With DFT-PBE, we obtain for orthorhombic Y2CoZn intermetallic in Pmn2_1 a unit cell volume (8 atoms) of 173.7 Å³.
Calculations on monoclinic NbPtAg4 intermetallic in P2/m with HSEsol yield a cell volume (6 atoms) of 98.38 Å³.
Calculations on orthorhombic MgCdGe2O4 in Pmm2 with MACE-MPA-0 (machine-learned potential) yield a cell volume of 123.8 Å³ and a number of formula units Z of 1.
Calculations on orthorhombic LiEr4Ge4 (lithium erbium germanide) in Pnma with DFT-r2SCAN yield a unit cell volume of 780.1 Å³ and a number of atoms in the cell of 36.
Calculations on Cs2PbF2I4 in I4/mmm with PET-MAD-S 1.6 (machine-learned potential) yield a unit cell volume of 730.3 Å³, a number of formula units Z of 2 and a volume per atom of 40.57 Å³.
With PBEsol, at 300 K with vibrations, on the crystal relaxed again in that, we obtain for PbCrO4 in P21/c a cell volume V of 354.5 Å³, a number of formula units Z of 4 and a volume per atom of 14.77 Å³.
Calculations on rhombohedral Na2TiWO6 (sodium titanium tungsten oxide) in R3 with DFT-HSE06 yield a unit cell volume (hexagonal axes, 30 atoms) of 367.5 Å³.
Calculations on rutile magnesium fluoride in P4_2/mnm with DFT-PBEsol yield a cell volume (6 atoms) of 65.60 Å³.
With PET-OMAD-S (machine-learned potential), we obtain for hexagonal Al4AsPS3 in P-6m2 a volume of the conventional unit cell (Z = 1) of 172.0 Å³.
Calculations on hexagonal Mo2BP in P6_3/mmc with DFT-HSE06 yield a volume of the unit cell (8 atoms) of 100.6 Å³.
With r2SCAN+D3(BJ), we obtain for tetragonal ordered Ga0.25Al0.75P0.5Sb0.5 in P-4m2 a cell volume (8 atoms) of 193.4 Å³ and a volume per atom of 24.17 Å³.
Calculations on orthorhombic InGa2Sb2As in Imm2 with DFT (LDA) yield a volume of the unit cell of 329.7 Å³, a number of formula units Z of 2 and a volume per atom of 27.48 Å³.
Calculations on hexagonal Li3Sc6Ag5Si4 (lithium scandium silver silicide) in P-62m with DFT-r2SCAN yield a cell volume V of 322.6 Å³ and a number of atoms in the cell of 18.
Calculations on monoclinic PdNi3GeSi3 in Pm with SCAN yield a conventional cell volume (Z = 1) of 102.4 Å³.
Calculations on tetragonal Ba4In2S5Te2 in P4/mbm with PET-OMat-S (machine-learned potential) yield a unit-cell volume of 810.3 Å³ and a number of formula units Z of 2.
Calculations on spinel zinc ferrite in Fd-3m with RPBE yield a volume of the unit cell of 633.9 Å³ and a number of atoms in the cell of 56.